Calculated properties

formula & symmetry & case & functional & result \\
\hline
AuTaF$_{6}$ & P4$_{2}$/mcm, no. 132 & in the AgTaF$_{6}$ lattice & PBEsol & mean distance to the nearest neighbour 1.971 Å; mean distance from the Au site to its 4 nearest neighbours 2.408 Å \\
RbNaRuO$_{3}$ & C2/c, no. 15 & - & r2SCAN shifted to the HSE06 gap & calculated onset above band gap 0.21 eV; onset of direct absorption at 10 per μm 2.90 eV; direct absorption at 589 nm 0.00 per μm; efficiency of an ideal solar cell 0.5 μm thick by direct absorption 12.0 % \\
Fr$_{2}$RbHg$_{2}$F$_{7}$ & I4/mmm, no. 139 & - & r²SCAN & energy above hull 7 meV/atom; density 6.99 g/cm³; formation energy with spin-orbit coupling -2.274 eV/atom \\
AgF$_6$LiSi & P$\bar{3}$1c & - & r²SCAN & energy above hull 8 meV/atom; cohesive energy 4.51 eV/atom; density 3.85 g/cm³ \\